Computed values

Pt2HfSi (space group Pnma), (101) surface
functional: r2SCAN
electron work function: 3.85 eV